## MgZn2S2Te in P3m1
GGA-PBE results
unit cell volume (6 atoms): 145.3 Å³

## BaSrSn intermetallic in Pnma
GGA-PBEsol results
unit cell volume: 475.4 Å³
number of atoms in the cell: 12